CrMn4Co10Ga5 [R-3m] by r²SCAN -> energy above hull 16 meV/atom, cohesive energy 4.08 eV/atom, states at Fermi level 0.50 per eV per atom, unenhanced Sommerfeld coefficient 23.4 mJ/(mol K²), density 8.72 g/cm³